| Compound | Symmetry | Functional | S quadrupolar coupling magnitude [MHz] | Highest nuclear quadrupole resonance frequency of sulfur [MHz] |
|---|---|---|---|---|
| AsS | C2/m | r2SCAN+rVV10 | 34.4 | 17.6 |